Calculated properties

| Crystal | Space group | Method | Remark | Pugh's ductility index (B/G) | Longitudinal speed of sound [km/s] | Transverse elastic wave velocity v_t [km/s] | Average sound speed v_avg [km/s] | Debye temperature θ_D [K] | Minimum lattice thermal conductivity [W m⁻¹ K⁻¹] | lab value |
|---|---|---|---|---|---|---|---|---|---|---|
| Sc2GaSi | P21/m, no. 11 | r²SCAN | metallic, and in good metals electrons carry most of the heat | 1.40 | 6.71 | 4.06 | 4.48 | 500 | 1.2 | - |
| Ba2InSbP | P21/m | r²SCAN+rVV10 | metallic, and in good metals electrons carry most of the heat | 2.50 | 3.04 | 1.55 | 1.74 | 156 | 0.31 | - |
| Y2Pt4In3Si | P-4m2, no. 115 | r²SCAN | metallic, and in good metals electrons carry most of the heat | 4.72 | 3.82 | 1.55 | 1.76 | 191 | 0.51 | - |
| BaMn2Fe4O11 | Cc | r²SCAN+U | - | 2.00 | 7.14 | 3.91 | 4.36 | 586 | 1.7 | - |
| Ba3La2Cr2Ti3O15 | Cmmm, no. 65 | r²SCAN+U | - | 1.60 | 7.33 | 4.28 | 4.75 | 612 | 1.7 | - |
| C8H7BaNO5 | P-1, no. 2 | r²SCAN+rVV10 | - | 2.64 | 4.28 | 2.15 | 2.41 | 332 | 1.0 | - |
| LaPd2AsP | P4/nmm, no. 129 | r²SCAN | metallic, and in good metals electrons carry most of the heat | 2.90 | 4.74 | 2.30 | 2.59 | 290 | 0.73 | - |
| Mg2TiO4 | P4122, no. 91 | r²SCAN | - | 2.03 | 8.64 | 4.71 | 5.25 | 710 | 2.1 | Mg2TiO4 (spinel, Fd-3m): longitudinal speed of sound = 8.48 km/s (polycrystal), transverse speed of sound = 4.67 km/s (polycrystal) |